SrO(100) covered by FeNi₃(100) was studied in r2SCAN+rVV10, where its minimum distance across the interface d_min equals 2.11 angstrom and its interfacial dipole energy equals 3.69 eV.
Cmcm CsCuO(100) on F-43m SiC(100) was studied in r2SCAN+rVV10, where its minimum distance across the interface d_min equals 1.62 angstrom.
Within r2SCAN+rVV10, BiNbO₄(010) covered by SiO₂(101) (I4̄2d) is found to have a minimum distance across the interface d_min of 1.60 angstrom.
Within r2SCAN+rVV10, R-3m Bi(01-12) on F-43m BeS(110) is found to have a minimum distance across the interface d_min of 3.46 angstrom and an interfacial dipole energy of -0.0689 eV.
NaF(100) covered by BP(100) was studied in r2SCAN+rVV10, where its minimum distance across the interface d_min equals 3.06 angstrom.
Within r2SCAN+rVV10, Se(101̄0) covered by Nb₂Se(100) is found to have a minimum distance across the interface d_min of 2.51 angstrom and an interfacial dipole energy of -0.94 eV.
Within r2SCAN+rVV10, Mg₂SiO₄(100) covered by LaBi(100) is found to have a minimum distance across the interface d_min of 2.58 angstrom and an interfacial dipole energy of 1.41 eV.
KCuO₂(010) covered by TaAs₂(201̄) was studied in r2SCAN+rVV10, where its minimum distance across the interface d_min equals 3.47 angstrom and its interfacial dipole energy equals 2.16 eV.
PbZrO₃(001) covered by TiN(100) was studied in r2SCAN+rVV10, where its minimum distance across the interface d_min equals 2.07 angstrom and its interfacial dipole energy equals 0.362 eV.
Fm-3m VN(100) on Fm-3m CrN(100) was studied in r2SCAN+rVV10, where its minimum distance across the interface d_min equals 2.07 angstrom.
Within r2SCAN+rVV10, SnO₂(110) covered by ScRh₃(110) is found to have a minimum distance across the interface d_min of 2.03 angstrom and an interfacial dipole energy of -2.13 eV.
BaH₂(100) covered by TiAl₃(112) was studied in r2SCAN+rVV10, where its minimum distance across the interface d_min equals 1.84 angstrom and its interfacial dipole energy equals 1.25 eV.
P63/mmc Cr2AlC(0001) on R3m GeTe(11-20) was studied in r2SCAN+rVV10, where its minimum distance across the interface d_min equals 2.30 angstrom and its interfacial dipole energy equals 0.436 eV.
LaBO₃(100) covered by hexagonal Co(101̄0) was studied in r2SCAN+rVV10, where its minimum distance across the interface d_min equals 1.99 angstrom and its interfacial dipole energy equals 1.30 eV.
Within r2SCAN+rVV10, InVO₄(001) covered by HoRh(110) is found to have a minimum distance across the interface d_min of 2.14 angstrom and an interfacial dipole energy of -1.16 eV.
Within r2SCAN+rVV10, SnSe₂(0001) covered by Ti₂O₃(0001) is found to have a minimum distance across the interface d_min of 2.32 angstrom.
Within r2SCAN+rVV10, Fm-3m TaC(100) on Fm-3m Ar(111) is found to have a minimum distance across the interface d_min of 3.50 angstrom and an interfacial dipole energy of 0.47 eV.
Ag₂ZnSnS₄(001) covered by Au(100) was studied in r2SCAN+rVV10, where its minimum distance across the interface d_min equals 2.44 angstrom and its interfacial dipole energy equals 0.306 eV.
monoclinic Ga₂O₃(100) covered by Cu(111) was studied in r2SCAN+rVV10, where its minimum distance across the interface d_min equals 2.25 angstrom and its interfacial dipole energy equals 0.479 eV.
Si(111) covered by CaMoO₄(112), lattice match 2 was studied in r2SCAN+rVV10, where its minimum distance across the interface d_min equals 1.70 angstrom.
Fm-3m YSe(100) on Pnma Sr3SiO(100) was studied in r2SCAN+rVV10, where its minimum distance across the interface d_min equals 2.84 angstrom and its interfacial dipole energy equals 0.785 eV.
Within r2SCAN+rVV10, ZnSnAs₂(100) covered by Pt₂Si(100) is found to have a minimum distance across the interface d_min of 2.39 angstrom and an interfacial dipole energy of 0.88 eV.
Rh₂O₃(100) covered by ZrRu(100) was studied in r2SCAN+rVV10, where its minimum distance across the interface d_min equals 2.10 angstrom and its interfacial dipole energy equals -0.26 eV.
Bi₂OS₂(001) covered by AuSn₄(010) was studied in r2SCAN+rVV10, where its minimum distance across the interface d_min equals 2.53 angstrom and its interfacial dipole energy equals 0.0610 eV.
P63/mmc Ta2AlC(0001) on R-3m NaLuS2(10-14) was studied in r2SCAN+rVV10, where its minimum distance across the interface d_min equals 2.56 angstrom and its interfacial dipole energy equals 2.14 eV.
Within r2SCAN+rVV10, rhombohedral GeTe(112̄0) covered by MoGe₂(101) is found to have a minimum distance across the interface d_min of 2.52 angstrom.
Fd-3m HfW2(111) on F-43m InSb(111)A was studied in r2SCAN+rVV10, where its minimum distance across the interface d_min equals 2.80 angstrom.
Within r2SCAN+rVV10, hexagonal BN(0001) covered by Ta₂GaC(0001) is found to have a minimum distance across the interface d_min of 2.22 angstrom and an interfacial dipole energy of 1.60 eV.
Within r2SCAN+rVV10, SiC(100) (F4̄3m) covered by Cu₂CdGeTe₄(001) is found to have a minimum distance across the interface d_min of 2.08 angstrom and an interfacial dipole energy of -1.32 eV.
Im-3m W(100) on Cmcm TiSi2(010) was studied in r2SCAN+rVV10, where its minimum distance across the interface d_min equals 2.45 angstrom.
Within r2SCAN+rVV10, AlO₂H(100) covered by Ta(110) is found to have a minimum distance across the interface d_min of 2.21 angstrom and an interfacial dipole energy of 1.99 eV.
Within r2SCAN+rVV10, hexagonal CdSe(112̄0) covered by W₅Si₃(110) is found to have a minimum distance across the interface d_min of 2.42 angstrom and an interfacial dipole energy of 0.13 eV.